Crystal; Symmetry; Functional; net magnetization [μB/atom]
tetragonal AmO₂; P4₂/mnm; DFT (r2SCAN); 1.67